Simulation summary

Formula  Space group  Case  Method  Remark  Result  measured
Pmc21 AlInN2(110) [wurtzite (10-10)] on Fmmm Rb2P3(111)  -  -  r2SCAN+rVV10 with HSE06 band edges  -  band offset VBM(AlInN₂) − VBM(Rb₂P₃) -1.63 eV; band offset CBM(AlInN₂) − CBM(Rb₂P₃) -0.48 eV  -
Chevrel-phase BaMo₆Se₈  -  -  DFT-r2SCAN  -  volume 22.5 Å^3/atom  -
SnSi2  P6/mmm  -  DFT-PBEsol  -  volume 19.3 Å^3/atom  -
Li₃Y₂AlS₆  C2/m, #12  -  DFT-r2SCAN  -  ⟨q_Bader⟩(Li) 0.91 e; ⟨q_Bader⟩(Y) 2.02 e; ⟨q_Bader⟩(Al) 2.35 e; ⟨q_Bader⟩(S) -1.52 e  -
Cs₅ScO₄  Pmmn, #59  -  r2SCAN+rVV10  -  shortest Sc–O distance 2.01 Å; shortest Cs–O distance 2.80 Å  -
Ir  P6₃/mmc, #194  -  DFT-r2SCAN  -  C11 688 GPa; C12 226 GPa; C13 218 GPa; C33 702 GPa; C44 176 GPa  -
body-centered cubic Na(100)/C-type Lu₂Si₂O₇(110) interface  -  -  r2SCAN+rVV10  this method failed a lab check: work of separation  interfacial work of separation 0.493 J/m²  -
orthorhombic Cu₃AsS₄(010) covered by orthorhombic PtSi(100)  -  -  r2SCAN+rVV10 with HSE06 band edges  this method failed a lab check: a barrier's change between two metals on one substrate  n-type Schottky barrier 0.509 eV; p-type Schottky barrier 0.461 eV  -
TaWGe2Si2  Cmmm  -  PET-OMAD-S (machine-learned potential)  -  lowest zone-centre optic mode frequency (negative when imaginary) 133.0 1/cm  -
(112̄0) RbK₂Bi surface  P6̄m2, #187  9.3 Å thick layer  DFT-HSE06  -  VBM depth below vacuum 2.68 eV  -
Cr₂NiIr  P4/mmm, #123  -  DFT-r2SCAN  -  L* 84; colour parameter a* -5; colour coordinate b* -1; C* value in CIELAB color space 6  -
C₁₄H₁₃N₃O₆  P2₁, #4  -  r2SCAN+rVV10  -  formation enthalpy -0.20 eV atom⁻¹  -
Ba₇LaRh₃  R3m, #160  -  r2SCAN+rVV10  -  cohesive energy per atom 3.64 eV atom⁻¹; ρ_calc 4.83 g/cm³  -
AgV₂O₆H  C2/c, #15  -  DFT-r2SCAN  -  energy above the hull (EAH) 56 meV/atom; cohesive energy per atom 5.06 eV atom⁻¹; ρ_calc 3.56 g/cm³  -
Sr₂SnO₄  P4₂/ncm, #138  V_O⁰ defect, 4a position, fractional coordinates 0.75, 0.25, 0, oxygen-rich environment  DFT-r2SCAN  -  energy of formation 4.72 eV  -
InZr4Se8  R-3m  -  r2SCAN+rVV10  -  interband contribution to ε2 at 0.5 eV 11; interband contribution to ε2 at 0.75 eV 4.1; interband contribution to ε2 at 1 eV 2.9; interband contribution to ε2 at 1.25 eV 3.1; interband contribution to ε2 at 1.5 eV 3.5; interband contribution to ε2 at 2 eV 8.5  -
Ag₂HgSiS₄  I4̄2m, #121  -  DFT-r2SCAN  -  percent change in lattice parameter a per 1% change in volume 0.34; percent expansion of the c axis for 1% volume expansion 0.33  -
CrSeS  R3m, #160  -  DFT-HSE06  -  calculated bandgap 0.00 eV  -
PbTe  P63/mmc  -  r2SCAN+rVV10  -  calculated rate of change of the minimum vertical gap with the natural logarithm of volume 2.10 eV; hydrostatic bulk modulus 42.8 GPa  PbTe (Fm-3m): bulk modulus = 40.1 GPa
NbBe₁₂  I4/mmm, #139  -  DFT-r2SCAN  -  electron population outside the atomic regions per formula unit 11.88  -
La₂Cu₂O₅  P1̄, #2  -  DFT-HSE06  -  calculated bandgap 2.59 eV  -
YCu₄P₂  C2/c, #15  without spin polarization  DFT-r2SCAN  -  volume 14.3 Å^3/atom  -
Cs₂HgPdCl₆  I4/mmm, #139  -  r2SCAN+SOC  The undoped crystal's own electrons and holes change the coefficient by 10 μV/K or more up to 10¹⁸ per cm³ at 900 K, and the second set's often at heavier doping and lower temperature too. Those values hang on the gap, and on giving electrons and holes the same relaxation time. r2SCAN usually makes a gap too narrow. HSE06 gives these bands a gap of 2.15 eV  intrinsic σ/τ at 600 K 0.00028 ×10¹⁸ per Ω m s; intrinsic σ/τ at 900 K 0.017 ×10¹⁸ per Ω m s  -
B2 MgAg  -  -  DFT-HSE06  -  elastic constant C33 81.6 GPa; elastic constant C44 50.8 GPa; elastic constant C66 50.8 GPa  C44 = 47.55 GPa (beta', single crystal, 300 K)
PtZr on top of amorphous ZrO₂  -  -  DFT-r2SCAN  a learned potential made the glass; this method failed a lab check: effective work function on HfO₂  effective workfunction Φ_eff 3.82 eV  -
ZrTa₄S₈  P6₃/mmc, #194  -  DFT-r2SCAN  -  reflectance at 450 nm 33 %; reflectance at 550 nm 36 %; reflectance at 633 nm 37 %; reflectance at 650 nm 38 %  -
C2H4LiO5P  P21/c  (021) surface, ending in H over half a plane of H, LiO and 2 O  r2SCAN+rVV10  -  surface energy 0.37 J/m²  -
SrMgCu₁₀  Pmmm, #47  V_Cu⁰ defect (site 2 of 5), 24-site supercell  DFT-HSE06  -  N(E) within ~0.4 eV of EF 0.272 states/eV per atom  -
Ba2Ca3Bi4  P21/c  -  r2SCAN+SOC  The undoped crystal's own electrons and holes change the coefficient by 10 μV/K or more up to 10¹⁸ per cm³ at 300 K, up to 10¹⁹ at 600 K and up to 10²⁰ at 900 K, and the second set's often at heavier doping and lower temperature too. Those values hang on the gap, and on giving electrons and holes the same relaxation time. r2SCAN usually makes a gap too narrow. HSE06 gives these bands a gap of 0.31 eV  intrinsic σ/τ at 300 K 0.027 ×10¹⁸ per Ω m s; intrinsic σ/τ at 600 K 0.77 ×10¹⁸ per Ω m s; intrinsic σ/τ at 900 K 2.5 ×10¹⁸ per Ω m s  -
RhNiCuSn  F4̄3m, #216  -  DFT-r2SCAN  -  ρ_calc 10.28 g/cm³; average distance from each atom to its closest neighbor 2.622 Å; a-axis lattice constant 6.056 Å; avg. NN distance at the Sn site (8 neighbors) 2.622 Å  -
Ba₂PdAuIn₄  Amm2, #38  -  DFT-r2SCAN  -  L* 77; colour parameter a* -1; colour coordinate b* 1; C* value in CIELAB color space 2  -
Ni₉Cu₂Zn  P4/mmm, #123  -  DFT-r2SCAN  -  volume 10.8 Å^3/atom  -